First-principles data

Task: estimate the HSE06 result for AgSbS in Pnma.
Answer: unit cell volume 329.3 Å³, number of atoms in the cell 12 and volume per atom 27.44 Å³

Task: estimate the r2SCAN result for Ba2CrS3 in P4/nmm.
Answer: volume of the conventional unit cell 329.6 Å³ and number of formula units Z 2

Task: estimate the r2SCAN result for Mg8Al in I4/mmm.
Answer: volume of the unit cell (Z = 2) 392.0 Å³ and volume per atom 21.78 Å³

Q: What does r2SCAN give for Ca2Ni3Ga5 in Ibam?
A: The unit cell volume (Z = 4) is 666.8 Å³.

Q: What does PBE give for FePtPdNi in Pmmm?
A: The cell volume V (4 atoms) is 54.60 Å³ and the volume per atom is 13.65 Å³.

Task: estimate the PBEsol result for MgBe4SSe4 in I-4m2.
Answer: unit cell volume 357.6 Å³, number of atoms in the cell 20 and volume per atom 17.88 Å³

Q: What does r²SCAN+rVV10 give for MgGa2SnAs4 in I-42m?
A: The cell volume V is 397.4 Å³ and the number of atoms in the cell is 16.

Task: estimate the HSE06 result for MgAgZn2 in I4/mmm.
Answer: unit-cell volume 133.1 Å³ and number of atoms in the cell 8

Task: estimate the PET-OMat-S (machine-learned potential) result for Sr2CdBi2 in Cmc2_1.
Answer: cell volume (Z = 4) 728.3 Å³

Q: What does PBE give for NiH in Fm-3m?
A: The unit cell volume is 51.58 Å³ and the number of formula units Z is 4.

Task: estimate the r2SCAN result for BaGa4O7 in P63/m.
Answer: unit-cell volume (24 atoms) 306.5 Å³ and volume per atom 12.77 Å³

Task: estimate the PET-OMAD-S (machine-learned potential) result for La2Bi in I4/mmm.
Answer: unit cell volume 396.8 Å³ and number of formula units Z 4

Q: What does r2SCAN give for Na2Ti3N4 in P-3m1?
A: The volume of the unit cell (Z = 1) is 109.0 Å³.

Q: What does MACE-MPA-0 (machine-learned potential) give for Al6SiGe in P-6m2?
A: The cell volume is 130.0 Å³, the number of formula units Z is 1 and the volume per atom is 16.25 Å³.

Task: estimate the SevenNet-0 (machine-learned potential) result for Os3As2 in P-3m1.
Answer: unit cell volume 80.21 Å³ and number of formula units Z 1

Task: estimate the PBEsol result for Fe2CoNi in P4/mmm.
Answer: unit cell volume 129.4 Å³ and number of formula units Z 3